Computed values

Task: estimate the HSE result for trigonal Ca3SeTe2 (space group P-3m1) (same cell size and shape as Ca3STe2).
Answer: theoretical smallest valence-to-conduction band gap at the same k-point 3.295 eV, hole conductivity effective mass (directional harmonic mean) 0.347 m_0, shear modulus (VRH average) 30.62 GPa, modulus of elasticity (Hill average) 76.26 GPa, elastic tensor component C11 87.94 GPa and elastic tensor component C12 26.90 GPa

Task: estimate the HSE06+D3(BJ) result for hexagonal platinum disulfide (space group P6_3mc).
Answer: theoretical smallest valence-to-conduction band gap at the same k-point 1.826 eV

Task: estimate the EV93 result for monoclinic Mo3SSe5 (space group Cm).
Answer: theoretical smallest valence-to-conduction band gap at the same k-point 1.492 eV

Q: What does DD-r2SCANH give for tetragonal Rb2TeO2F4 (space group I4/m)?
A: The theoretical smallest valence-to-conduction band gap at the same k-point is 8.746 eV and the median photon energy of the optical transitions is 19.06 eV.